| formula | symmetry | case | functional | result | experiment |
|---|---|---|---|---|---|
| SrZn₂As₂ | P3̄m1 | element: Sr | r2SCAN, harmonic | upper edge divided by lower edge of the lowest-frequency gap in the r2SCAN phonon spectrum (set to 1 without a gap) 1; phonon zero-point energy computed with the r2SCAN functional 25.6 meV atom⁻¹; S_vib(298 K, r2SCAN) 187.5 J/(mol K); r2SCAN Sr-projected mean phonon frequency ⟨ω⟩ 116 cm^-1; r²SCAN average force constant of strontium 76 N/m; r2SCAN rms vibrational amplitude of Sr per Cartesian direction at 0 K 0.0428 angstrom | - |
| Hg₂Ge | Fm3̄m | - | GGA-PBEsol | lowest zone-centre optic mode frequency (negative when imaginary) 66.16 cm^-1; α_V/3 (300 K) 23.01 ×10⁻⁶ K⁻¹; overall Grueneisen parameter (T = 300 K) 2.170; isobaric heat capacity C_p at T = 300 K 78.09 J/(mol K); entropy at 298.15 K 177.27 J/(mol K) | - |
| altaite (PbTe) | - | - | GGA-PBEsol | α_V/3 (300 K) 18.08 ×10⁻⁶ K⁻¹; overall Grueneisen parameter (T = 300 K) 1.992; isobaric heat capacity C_p at T = 300 K 50.96 J/(mol K); entropy at 298.15 K 108.40 J/(mol K) | linear thermal expansion coefficient 19.8 10⁻⁶/K (cubic, 300 K), Grüneisen parameter 2.03 (rocksalt, X-ray diffraction), heat capacity 50.5 J/(mol K) (298 K), standard entropy 110.5 J/(mol K) (298 K) |
| PtGeSe | Pca2₁ | element: Ge | PBEsol, harmonic, at constant volume | constant-volume heat capacity at 298 K (PBEsol, harmonic approximation) 69.9 J/(mol K) | - |
| zinc-blende CdS | F-43m | - | GGA-PBEsol | α_V/3 (300 K) 3.637 ×10⁻⁶ K⁻¹; overall Grueneisen parameter (T = 300 K) 0.433; isobaric heat capacity C_p at T = 300 K 46.36 J/(mol K); entropy at 298.15 K 72.80 J/(mol K) | CdS (P63mc): heat capacity 47.6 J/(mol K) (300 K); CdS (hexagonal, P63mc): linear thermal expansion coefficient 4 10⁻⁶/K (300 K); CdS (wurtzite, P63mc): Grüneisen parameter -0.8 (low-temperature limit, from thermal expansion), standard entropy 71 J/(mol K) (298 K) |
| Zn2Ga7P9 | Imm2 | - | PBEsol, quasi-harmonic to first order, at constant pressure, with the electrons' part, if any | isobaric heat capacity C_p at 300 K (PBEsol) 405 J/(mol K) | - |
| AlBAs₂ | R3m | - | PET-OMAD-S (machine-learned potential) | entropy at 298.15 K 91.68 J/(mol K) | - |
| Ti₃O | P6₃22 | - | a learned potential, harmonic, on a structure that the potential relaxed and DFT didn't | upper edge divided by lower edge of the lowest-frequency gap in the phonon spectrum computed with a machine-learning force field (1 without a gap) 1.26; E_ZP (ML potential) 56.5 meV atom⁻¹; vibrational entropy at 298 K from a machine-learning potential 82.0 J/(mol K) | - |